When Ca4V3O10 in I4/mmm is calculated with PBEsol+DMFT, the Sommerfeld constant is 49.11 mJ/(mol K²).
We ran PBEsol+DMFT on NbVAu2 in P4/mmm and found that its Sommerfeld constant is 18.372 mJ/(mol K²).
When a (0001)-oriented film of Co3Pd (thickness ≈ 8 Å, Ni substituted for the outermost Pd) is calculated with PBEsol+DMFT, the Sommerfeld constant is 148.32 mJ/(mol K²).
When RhSn2 in I4/mcm is calculated with PBEsol+DMFT, the Sommerfeld constant is 2.913 mJ/(mol K²).
We ran PBEsol+DMFT on Nb4In3 in I4/mmm (in the Nb4Al3 lattice) and found that its Sommerfeld constant is 14.098 mJ/(mol K²).
When RhZr2 in I4/mcm is calculated with PBEsol+DMFT, the Sommerfeld constant is 10.149 mJ/(mol K²).
When CrCo2 in Cm (pressure: 12 GPa) is calculated with PBEsol+DMFT, the Sommerfeld constant is 13.788 mJ/(mol K²).
When Sc2NiP in Amm2 is calculated with PBEsol+DMFT, the Sommerfeld constant is 5.816 mJ/(mol K²).
We ran PBEsol+DMFT on Ti3Pt in Pm-3m and found that its Sommerfeld constant is 17.424 mJ/(mol K²).
We ran PBEsol+DMFT on Hf2TiSe4Te2 in P3m1 and found that its Sommerfeld constant is 5.265 mJ/(mol K²).
We ran PBEsol+DMFT on TiPt6Ge6 in P6/mmm and found that its Sommerfeld constant is 30.29 mJ/(mol K²).
When Ni5AlAs in P4/mmm is calculated with PBEsol+DMFT, the Sommerfeld constant is 3.290 mJ/(mol K²).
When VAu in P4/nmm is calculated with PBEsol+DMFT, the Sommerfeld constant is 16.790 mJ/(mol K²).
When Mo2VN3 in Amm2 is calculated with PBEsol+DMFT, the Sommerfeld constant is 8.670 mJ/(mol K²).
We ran PBEsol+DMFT on Mo3Co4Sn2 in P-3m1 ([1-100]–[0001] shear strain: +3.38%) and found that its Sommerfeld constant is 99.81 mJ/(mol K²).
When MgMn4Sn in F-43m is calculated with PBEsol+DMFT, the Sommerfeld constant is 47.382 mJ/(mol K²).